Calculated properties

Compound & Symmetry & Case & Theory & Surface EA [eV] \\
\hline
Sr2YbSbO6 & P21/c & (001) surface, ending in O over 2 Sr, from the bulk band edges & r2SCAN & 2.84 \\